With hybrid DFT (HSE06), we obtain for a vacant oxygen site paired with silicon incorporated on the hafnium sublattice in ferroelectric orthorhombic hafnium oxide a M$_{tot}$ (q = -4) of 0 Bohr magnetons.

With hybrid DFT (HSE06), we obtain for Hf on La's site next to interstitial H in hexagonal La2O3 [P-3m1] (remark: a level of Hf_La–H_i(-2) may be missing) a M$_{tot}$ (q = -2) of 0 Bohr magnetons.

Calculations on interstitial fluorine paired with carbon incorporated on the silicon sublattice in zinc-blende Si$_{0.5}$Ge$_{0.5}$ (ordered arrangement of the alloy atoms) with hybrid DFT (HSE06) (remark: C_Si–F_i(-1) can rearrange into a lower defect) yield a M$_{tot}$ (q = -1) of 0 Bohr magnetons.

Calculations on a vacant aluminum site paired with carbon incorporated on the nitrogen sublattice in 2H-aluminum nitride with hybrid DFT (HSE06) (remark: C_N–v_Al(+4) can rearrange into a lower defect; C_N–v_Al(+4) may not be converged; C_N–v_Al can rearrange into a lower defect) yield a M$_{tot}$ (q = +4) of 0 Bohr magnetons.

Calculations on scandium incorporated on the gallium sublattice paired with sulfur incorporated on the nitrogen sublattice in wurtzite gallium nitride [P6$_3$mc] with hybrid DFT (HSE06) yield a M$_{tot}$ (q = +1) of 0 Bohr magnetons.

With hybrid DFT (HSE06), we obtain for Ga on Mg's site next to a vacancy of O in MgO [Fm-3m] a M$_{tot}$ (q = +3) of 0 Bohr magnetons, a M$_{tot}$ (q = +2) of 1 Bohr magnetons, a M$_{tot}$ (q = +1) of 0 Bohr magnetons, a M$_{tot}$ (q = 0) of 1 Bohr magnetons and a M$_{tot}$ (q = -1) of 0 Bohr magnetons.

With hybrid DFT (HSE06), we obtain for titanium incorporated on the silicon sublattice paired with phosphorus incorporated on the carbon sublattice in 4H-silicon carbide a M$_{tot}$ (q = +1) of 0 Bohr magnetons and a M$_{tot}$ (q = 0) of 1 Bohr magnetons.

Calculations on N on O's site next to interstitial H in Cu2O [Pn-3m] with hybrid DFT (HSE06) yield a M$_{tot}$ (q = 0) of 0 Bohr magnetons.

Calculations on interstitial hydrogen paired with a vacant tin site in tetragonal rutile tin dioxide with hybrid DFT (HSE06) (remark: the host may rearrange around v_Sn–H_i(0); v_Sn–H_i can rearrange into a lower defect) yield a M$_{tot}$ (q = 0) of 1 Bohr magnetons.

Calculations on interstitial hydrogen paired with a vacant aluminum site in alpha-alumina with hybrid DFT (HSE06) (remark: another spin is within 0.1 eV) yield a M$_{tot}$ (q = 0) of 2 Bohr magnetons.

Calculations on interstitial oxygen paired with phosphorus incorporated on the silicon sublattice in β-silicon nitride with hybrid DFT (HSE06) (remark: the host may rearrange around P_Si–O_i(-3)) yield a M$_{tot}$ (q = -3) of 0 Bohr magnetons.

Calculations on Hf on Y's site next to interstitial H in cubic Y2O3 [Ia-3] with hybrid DFT (HSE06) yield a M$_{tot}$ (q = +2) of 0 Bohr magnetons, a M$_{tot}$ (q = 0) of 0 Bohr magnetons and a M$_{tot}$ (q = -1) of 1 Bohr magnetons.

Calculations on Zn on In's site in zinc-blende InP [F-43m] with hybrid DFT (HSE06) yield a M$_{tot}$ (q = -1) of 0 Bohr magnetons.

Calculations on a substitutional arsenic impurity in diamond-cubic germanium [Fd$\bar{3}$m] with hybrid DFT (HSE06) yield a M$_{tot}$ (q = +1) of 0 Bohr magnetons.

With hybrid DFT (HSE06), we obtain for sodium incorporated on the zinc sublattice paired with silver incorporated on the zinc sublattice in zinc-blende ZnS (remark: the host may rearrange around Ag_Zn–Na_Zn(+1)) a M$_{tot}$ (q = +1) of 1 Bohr magnetons.

With hybrid DFT (HSE06), we obtain for a vacant boron site paired with a vacant arsenic site in cubic boron arsenide [F$\bar{4}$3m] (remark: v_As–v_B can rearrange into a lower defect) a M$_{tot}$ (q = +1) of 3 Bohr magnetons, a M$_{tot}$ (q = 0) of 2 Bohr magnetons and a M$_{tot}$ (q = -3) of 1 Bohr magnetons.

Calculations on a vacant oxygen site paired with a vacant oxygen site in wurtzite beryllium oxide with hybrid DFT (HSE06) (remark: v_O–v_O(+4) may not be converged) yield a M$_{tot}$ (q = +4) of 0 Bohr magnetons.

With hybrid DFT (HSE06), we obtain for interstitial hydrogen in c-boron nitride a M$_{tot}$ (q = +1) of 0 Bohr magnetons, a M$_{tot}$ (q = 0) of 1 Bohr magnetons and a M$_{tot}$ (q = -1) of 0 Bohr magnetons.

With hybrid DFT (HSE06), we obtain for interstitial fluorine paired with tungsten incorporated on the indium sublattice in monoclinic InGaZnO$_4$ (IGZO) [P2/m] (ordered arrangement of the alloy atoms) a M$_{tot}$ (q = +2) of 0 Bohr magnetons and a M$_{tot}$ (q = +1) of 1 Bohr magnetons.

With hybrid DFT (HSE06), we obtain for a vacant zirconium site paired with fluorine incorporated on the oxygen sublattice in ordered Hf$_{0.5}$Zr$_{0.5}$O$_2$ [Pc] (ordered arrangement of the alloy atoms) (remark: F_O–v_Zr can rearrange into a lower defect) a M$_{tot}$ (q = -1) of 0 Bohr magnetons and a M$_{tot}$ (q = -3) of 0 Bohr magnetons.

Calculations on sulfur incorporated on the oxygen sublattice paired with germanium incorporated on the silicon sublattice in low quartz (silica) with hybrid DFT (HSE06) yield a M$_{tot}$ (q = +1) of 1 Bohr magnetons, a M$_{tot}$ (q = 0) of 0 Bohr magnetons and a M$_{tot}$ (q = -1) of 1 Bohr magnetons.

With hybrid DFT (HSE06), we obtain for tungsten incorporated on the indium sublattice paired with magnesium incorporated on the indium sublattice in cubic indium oxide a M$_{tot}$ (q = +2) of 0 Bohr magnetons.

With hybrid DFT (HSE06), we obtain for lithium incorporated on the zinc sublattice paired with gallium incorporated on the zinc sublattice in wurtzite zinc oxide a M$_{tot}$ (q = 0) of 0 Bohr magnetons.

Calculations on selenium incorporated on the phosphorus sublattice in zinc-blende gallium phosphide [F$\bar{4}$3m] with hybrid DFT (HSE06) yield a M$_{tot}$ (q = +1) of 0 Bohr magnetons.